r²SCAN gives TiRh₂Ag₂S₆ [C2/m, No. 12] a theoretical rate of change of the minimum vertical gap with the natural logarithm of volume of 1.83 eV and a modulus of hydrostatic compression of 44.6 GPa.
r2SCAN+rVV10 gives YInS3 [P21/m] a theoretical rate of change of the minimum vertical gap with the natural logarithm of volume of 0.13 eV and a modulus of hydrostatic compression of 38.3 GPa.